Calculated properties

| crystal | symmetry | method | remark | result |
|---|---|---|---|---|
| Ga3PAsSb | Cm, monoclinic | PBE+D3(BJ) | - | volume of the conventional unit cell 582.5 Å³; number of atoms in the cell 24 |
| Li3Al2Bi2 | C2/m, monoclinic | vdW-DF | - | volume of the conventional unit cell (Z = 2) 358.2 Å³ |
| Y2Sc2In2O | I4/mmm, tetragonal | r2SCAN meta-GGA | - | unit cell volume (14 atoms) 314.5 Å³ |
| BaPbHf2O6 | Fm-3m, cubic | HSE06 hybrid DFT | - | unit cell volume 573.3 Å³; number of atoms in the cell 40; volume per atom 14.33 Å³ |
| ScCd5 | Cmmm | r2SCAN meta-GGA | - | volume of the conventional unit cell 255.6 Å³; number of atoms in the cell 12; volume per atom 21.30 Å³ |
| BaGdGa | Pnma, orthorhombic | PBE+U | - | cell volume V 403.4 Å³; number of formula units Z 4 |
| Ti4InSiC2 | P-6m2, hexagonal | PET-OMat-S (machine-learned potential) | - | cell volume V (8 atoms) 112.7 Å³; volume per atom 14.08 Å³ |
| Zr2CI2 | P-3m1, trigonal | r2SCAN+rVV10 | - | volume of the conventional unit cell (Z = 1) 114.6 Å³; volume per atom 22.92 Å³ |
| Ca2SnBr6 | R-3m | r2SCAN+rVV10 | - | volume of the conventional unit cell (hexagonal axes) 883.2 Å³; number of atoms in the cell 27 |
| ScAgAl | Amm2, orthorhombic | GGA-PBEsol | doubtful: it relaxed to a cell whose proportions differ from the given one's by over 8% | unit cell volume (Z = 2) 110.0 Å³; volume per atom 18.33 Å³ |
| LaCoZn | P-6m2, hexagonal | WC | - | volume of the unit cell 59.48 Å³; number of atoms in the cell 3 |
| HfCrP | Pnma, orthorhombic | PET-OMat-S (machine-learned potential) | - | unit cell volume (Z = 4) 172.8 Å³ |
| L12 AuAg3 | Pm-3m, cubic | GGA-PBEsol | - | unit-cell volume 66.73 Å³; number of formula units Z 1 |
| VGe2 (vanadium digermanide) | P6222, hexagonal | GGA-PBEsol | - | cell volume V 128.6 Å³; number of formula units Z 3 |
| stannite Cu2CdSiTe4 | I-42m, tetragonal | N12 | - | unit cell volume (Z = 2) 440.5 Å³ |
| Ca2BN2F | Pnma | GGA-PBEsol | - | volume of the conventional unit cell 326.6 Å³; number of formula units Z 4 |
| Ba2Zn(BO3)2 | R-3m, rhombohedral | r2SCAN meta-GGA | - | unit cell volume (hexagonal axes, Z = 3) 412.5 Å³ |
| InSnSb2 | R-3m, rhombohedral | r2SCAN+rVV10 | - | unit cell volume (hexagonal axes, Z = 3) 337.1 Å³ |
| Ba2Sr6In | Pm, monoclinic | r2SCAN meta-GGA | - | unit cell volume 497.1 Å³; number of formula units Z 1 |
| RhTeCl | P63/mmc, hexagonal | r2SCAN+rVV10 | - | conventional cell volume 295.4 Å³; number of formula units Z 4 |
| rock-salt silicon carbide | Fm-3m, cubic | non-SCC DFTB (tight binding) | - | cell volume V 91.07 Å³; number of atoms in the cell 8 |
| MgMoF6 | R-3 | r2SCAN+U | - | cell volume V (hexagonal axes, 24 atoms) 318.5 Å³; volume per atom 13.27 Å³ |
| tetradymite-type Sb2Te2Se | - | r2SCAN meta-GGA | - | unit-cell volume (hexagonal axes, 15 atoms) 484.2 Å³ |
| Mg3MnSe2Te2 | R3m, rhombohedral | TM | not the ground state | unit cell volume (hexagonal axes, Z = 3) 691.9 Å³ |